DFT results

With DFT-r2SCAN, we obtain for Sc(H2PO4)3 (R3c) a highest polar longitudinal optical phonon frequency of 3508 cm-1.
With r2SCAN+rVV10, we obtain for a film of Ir4Si5(100) on SrTe(100) a shortest interatomic distance across the interface of 2.65 Å and an interface dipole potential step ΔV of 1.32 eV.
With r2SCAN+rVV10, we obtain for C12H8CuN10 (P21/c) an atomic volume of 11 Å³/atom.
With DFT-r2SCAN, we obtain for lithium tellurate (P4122) a maximum phonon frequency of 820 cm-1, a highest zone-centre LO frequency of 820 cm-1, an average phonon frequency ⟨ω⟩ of 407 cm-1, a Debye temperature from the mean phonon frequency of 781 K, a widest gap in the phonon density of states of 34 cm-1 and a zero-point energy of 75.7 meV atom⁻¹.
Calculations on Ba3Zn2Al4 intermetallic (C2/m) with DFT-r2SCAN yield a shear modulus μ of 21.3 GPa, a modulus of elasticity in tension of 53.4 GPa, a Poisson ratio (ν) of 0.25, a ρ of 4.12 g/cm^3, a bulk modulus −V(∂P/∂V) of 35.7 GPa and an elastic anisotropy index Aᵁ of 0.88.
Calculations on the (210) surface plane of CrAl2 intermetallic (Pnma) (CrAl2 termination above CrAl2) with DFT-r2SCAN yield a displacement of surface chromium atoms away from the middle of the slab of 0.00 Å and a displacement of surface aluminum atoms away from the middle of the slab of 0.06 Å.
With DFT-r2SCAN, we obtain for the titanium molybdenum nitride TiMo2N4 (Cm) an E_f of -1.0 eV per atom.
Calculations on CsLiCl2 (C2/c) with r2SCAN+rVV10 yield a Li quadrupolar coupling magnitude of 0.031 MHz and a max. NQR freq. (Li) of 0.018 MHz.
With Boltzmann equation in r2SCAN+rVV10, we obtain for the potassium sodium aluminum antimonide KNaAl2Sb8 (P21/m) a coherence fraction κ_C/(κ_P + κ_C) at 300 K from r2SCAN BTE calculations of 11.24 %, a ratio of maximum to minimum directional lattice thermal conductivity at 300 K from the Boltzmann transport equation with the r2SCAN functional of 3.98, a smallest eigenvalue of the κ_L tensor at 300 K (r2SCAN-BTE) of 0.49 W/mK, a r2SCAN BTE mode-averaged phonon linewidth normalized by frequency at 300 K of 2.80 % and a directionally averaged lattice thermal conductivity κ_L at 300 K from the r2SCAN phonon BTE of 0.98 W/mK.
With DFT-r2SCAN, we obtain for Cd2BO3F (Pnma) an E_hull of 0.0 meV atom⁻¹, a cohesive energy of 4.59 eV per atom and a ρ of 5.80 g/cm^3.
With r2SCAN+rVV10, we obtain for a sheet of TaSe2 (two layers, parallel, Se over Se) a work function φ of 4.8 eV.
Calculations on the sodium cerium indium chloride NaCeIn2Cl6 (C2/m) with r2SCAN+U yield an E_hull of 37 meV atom⁻¹ and a ρ of 3.29 g/cm^3.
Calculations on the potassium cerium uranium sulfide K3CeU2S6 (C2/m) with r2SCAN+rVV10 yield a calculated direct band gap of 0.12 eV and a calculated band-gap energy (incl. SOC) of 0.00 eV.
Calculations on HgK2SiS3Se (Cm) with DFT-r2SCAN yield a static ε_r of 10.
With r2SCAN+SOC, we obtain for the (100) surface plane of strontium platinum indium antimonide SrPt2InSb (P21/m) (film 9.4 angstroms in thickness) a work function φ of 3.9 eV.
With DFT-HSE06, we obtain for the Ag vacancy in silver bismuth sulphide (R-3m) a (0/−1) defect level above the top of the valence band of 0.00 eV and a (0/−1) defect level below the bottom of the conduction band of 1.11 eV.